DFT results

According to r²SCAN, the 119Sn Mössbauer spectrum of tetragonal La2 Pd2 Sn1 (P4/mbm) has a Sn isomer shift δ (vs. CaSnO3 or SnO2) of 1.98 mm/s, a quadrupolar splitting for Sn of -0.58 mm/s, an electric field gradient Vzz at Sn of 7.02 ×10²¹ V/m² and an EFG asymmetry parameter η at the Sn site of 0.00. At the r2SCAN+rVV10 level, the 119Sn Mössbauer spectrum of MgSnF4 (C2) shows a Sn isomer shift δ (vs. CaSnO3 or SnO2) of 3.59 mm/s, a quadrupolar splitting for Sn of 1.87 mm/s, an electric field gradient Vzz at Sn of -21.8 ×10²¹ V/m² and an EFG asymmetry parameter η at the Sn site of 0.47. According to r²SCAN, the 119Sn Mössbauer spectrum of trigonal Ca1 O8 P2 Sn1 (P-3) has a Sn isomer shift δ (vs. CaSnO3 or SnO2) of -0.18 mm/s, a quadrupolar splitting for Sn of 0.43 mm/s, an electric field gradient Vzz at Sn of -5.18 ×10²¹ V/m² and an EFG asymmetry parameter η at the Sn site of 0.00. At the r2SCAN+rVV10 level, the 119Sn Mössbauer spectrum of monoclinic Se3 Sn1 Sr1 (P21/c) shows a Sn isomer shift δ (vs. CaSnO3 or SnO2) of 1.55 mm/s, a quadrupolar splitting for Sn of 0.65 mm/s, an electric field gradient Vzz at Sn of -7.67 ×10²¹ V/m² and an EFG asymmetry parameter η at the Sn site of 0.34.